Formula & Space group & System & Theory & γ_el [mJ/(mol K²)] & measured \\
\hline
orthorhombic TiFe₂Si₃ & Cmmm, no. 65 & - & PBEsol+DMFT & 11.178 & - \\
tetragonal HfZrPd₂Ge₄ & P4mm, no. 99 & - & PBEsol+DMFT & 10.496 & - \\
CsCl-type CoSi & Pm-3m & -1.5% biaxial strain in the (001) plane & PBEsol+DMFT & 7.106 & unstrained CoSi (P213): Sommerfeld coefficient = 1.3 mJ/(mol K²) \\
tetragonal Pt₃Ni₅ & I4̄m2, no. 119 & - & PBEsol+DMFT & 68.904 & - \\
orthorhombic V₂NiAl₂B₂ & Cmmm, no. 65 & - & PBEsol+DMFT & 13.265 & - \\
D022 niobium trialuminide (NbAl3) & - & - & PBEsol+DMFT & 1.528 & - \\
zincblende cobalt mononitride (CoN) & - & - & PBEsol+DMFT & 5.124 & - \\
tetragonal SrTiIr & P4/nmm, no. 129 & (100) slab, 4.3 Å thick film & PBEsol+DMFT & 8.028 & - \\